Gd2YMg3Rh2Cu in Amm2, #38 by r2SCAN meta-GGA => resistivity times mean free path along worst axis 27.9 ×10⁻¹⁶ Ω m², spin polarisation of current -8 %